First-principles data

Crystal & Space group & Theory & Calculated direct gap E$_g$^dir [eV] \\
\hline
C$_5$H$_{10}$ & P2$_1$/c & r2SCAN+rVV10 & 7.25 \\